{"formula": "β-AgBiSe2", "case": "nitrogen atom occupying a selenium lattice site (N_Se), in the growth regime where the defect forms most readily", "xc": "r2SCAN with HSE06 band edges", "formation energy (E_F = E_g/2) [eV]": 3.27}